DFT results

## Hf4C3N (space group R-3m)
r2SCAN results
E_hull: 8 meV per atom
E_coh: 7.98 eV atom⁻¹
density of states at the Fermi level: 0.14 per eV per atom
unenhanced Sommerfeld coefficient γ: 2.64 mJ/(mol K²)
density: 12.89 g/cm^3
heat of formation with spin-orbit effects included: -1.339 eV atom⁻¹

## MnNi6Zn2 (space group Fmmm)
r2SCAN results
E_hull: 71 meV per atom
E_coh: 3.92 eV atom⁻¹
density of states at the Fermi level: 0.80 per eV per atom
unenhanced Sommerfeld coefficient γ: 17.01 mJ/(mol K²)
density: 8.76 g/cm^3

## La4CO2S (space group P2/m)
r2SCAN results
E_hull: 91 meV per atom
E_coh: 6.15 eV atom⁻¹
density of states at the Fermi level: 0.34 per eV per atom
unenhanced Sommerfeld coefficient γ: 6.48 mJ/(mol K²)
density: 6.52 g/cm^3

## CaCu5P2 (space group Immm)
r2SCAN results
E_hull: 61 meV per atom
E_coh: 3.93 eV atom⁻¹
density of states at the Fermi level: 0.29 per eV per atom
unenhanced Sommerfeld coefficient γ: 5.44 mJ/(mol K²)
density: 6.11 g/cm^3

## CaLaMg2Ag4 (space group R-3m)
r2SCAN results
E_hull: 48 meV per atom
E_coh: 2.84 eV atom⁻¹
density of states at the Fermi level: 0.53 per eV per atom
unenhanced Sommerfeld coefficient γ: 10.00 mJ/(mol K²)
density: 6.02 g/cm^3

## TmRuB2 (space group Pnma)
r2SCAN results
E_hull: 0.0 meV per atom
density of states at the Fermi level: 0.59 per eV per atom
unenhanced Sommerfeld coefficient γ: 5.56 mJ/(mol K²)
density: 10.07 g/cm^3

## MgCu4ZnGa2 (space group P4/mmm)
r2SCAN results
E_hull: 66 meV per atom
E_coh: 3.16 eV atom⁻¹
density of states at the Fermi level: 0.19 per eV per atom
unenhanced Sommerfeld coefficient γ: 3.52 mJ/(mol K²)
density: 7.57 g/cm^3

## Co5InAl4 (space group P4/mmm)
r2SCAN results
E_hull: 65 meV per atom
E_coh: 4.41 eV atom⁻¹
density of states at the Fermi level: 0.25 per eV per atom
unenhanced Sommerfeld coefficient γ: 6.0 mJ/(mol K²)
density: 7.08 g/cm^3